Simulation summary

| Compound | Space group | Functional | Extinction coefficient κ of the film at a wavelength of 248 nm | Re(ñ) of the film at 248 nm |
|---|---|---|---|---|
| Tl₂Ti₂O₇ | P2₁/m | r2SCAN with the gap of HSE06, with independent particles | 1.54 | 2.96 |